Calculated properties

r²SCAN with HSE06 band edges gives O on N's site in MoN2 (P63/mmc) a transition level above valence band (+1/0) of 0.79 eV, a transition level below conduction band (+1/0) of 0.79 eV, a transition level above valence band (0/-1) of 1.01 eV and a transition level below conduction band (0/-1) of 0.57 eV. PBE0 gives a silicon-on-nitrogen antisite defect adjacent to carbon substituting for nitrogen (Si_{N}–C_{N}) in β-Si3N4 (remark: the host may rearrange around C_N–Si_N(+4); C_N–Si_N(+4) may not be converged; the host may rearrange around C_N–Si_N(+2)) a transition level above valence band (+4/+2) of 0.43 eV. HSE06 predicts that a magnesium-on-germanium antisite defect (Mg_{Ge}) in chalcopyrite MgGeP2 (remark: further charges may be stable) has a transition level above valence band (-1/-2) of 0.61 eV and a transition level below conduction band (-1/-2) of 1.50 eV. HSE06 predicts that cadmium substituting for zirconium (Cd_{Zr}) in ZrO glass (atomic ratio Zr:O = 33.3:66.7) (mean over sites) (remark: this method failed its lab check; a learned potential made the glass) has a transition level above valence band (0/-1) of 2.18 eV, a transition level below conduction band (0/-1) of 3.03 eV, a transition level above valence band (-1/-2) of 1.24 eV, a transition level below conduction band (-1/-2) of 3.97 eV, a transition level above valence band (0/-2) of 1.71 eV and a transition level below conduction band (0/-2) of 3.50 eV.